First-principles data

Compound, Symmetry, Method, Remark, Result
Au2GeSSe2, Cmc2_1, r2SCAN, -, unit cell volume 658.0 Å³; number of formula units Z 4; volume per atom 27.41 Å³
BaRhIrSn2, I-4m2, r2SCAN, -, unit cell volume 241.8 Å³; number of atoms in the cell 10
CuMg5, P4/mmm, SevenNet-0 (machine-learned potential), -, unit cell volume 122.3 Å³; number of atoms in the cell 6
ZrN2O5, P-1, HSE06+D3, -, unit cell volume 830.1 Å³; number of atoms in the cell 64; volume per atom 12.97 Å³
Ti6CrMn5, Cmmm, r2SCAN, doubtful, unit cell volume 339.4 Å³; number of atoms in the cell 24
LiYbSe2, R-3m, HSEsol, -, unit cell volume (hexagonal axes) 257.1 Å³; number of formula units Z 3
molybdite (molybdenum trioxide), -, LDA, -, unit cell volume (Z = 4) 190.0 Å³
MoGeO2, P3m1, r2SCAN+rVV10, -, unit cell volume 48.20 Å³; number of formula units Z 1
CdInPS, R3m, AM05, -, "unit cell volume (hexagonal axes, Z = 3) 308.0 Å³"
Nb3As4, Cm, r2SCAN+rVV10, -, unit cell volume (Z = 20) 2477 Å³
Hf2TaNbC4, C2/m, PBEsol, -, unit cell volume (16 atoms) 184.5 Å³
RbTl4Te3, P4/mmm, r2SCAN+rVV10, -, unit cell volume 301.8 Å³; number of formula units Z 1
ZnIn2Se4, Ama2, PBE+D3(BJ), -, unit cell volume (Z = 4) 757.7 Å³; volume per atom 27.06 Å³
MgZrN2, I4_1/amd, HSE06, -, unit cell volume (16 atoms) 181.4 Å³
CaCdP2S6, C2, r2SCAN+rVV10, -, unit cell volume (20 atoms) 459.4 Å³
NaInO2, R-3m, MACE-MPA-0 (machine-learned potential), -, "unit cell volume (hexagonal axes, 12 atoms) 189.9 Å³"
Ag2Au6InSb, C2, PBEsol, -, unit cell volume 360.5 Å³; number of formula units Z 2
Sr2YScAg4Zn2, C222, r2SCAN+rVV10, -, unit cell volume 481.3 Å³; number of formula units Z 2
CaMg2Al2, I4/mmm, LDA, -, unit cell volume (10 atoms) 228.5 Å³; volume per atom 22.85 Å³
Ti3Re8Al, P3m1, r2SCAN, -, unit cell volume (Z = 1) 192.2 Å³
ReInAl2, I4/mmm, PBEsol, -, unit cell volume (Z = 2) 128.0 Å³; volume per atom 16.00 Å³
Pb5Se6, C2/m, PBEsol, -, unit cell volume 639.0 Å³; number of formula units Z 2; volume per atom 29.05 Å³
Li2GaBSe4, I-4, optB86b-vdW, -, unit cell volume 330.7 Å³; number of atoms in the cell 16; volume per atom 20.67 Å³
FeIr7, Fm-3m, BEEF-vdW, not the ground state, unit cell volume 462.2 Å³; number of atoms in the cell 32; volume per atom 14.44 Å³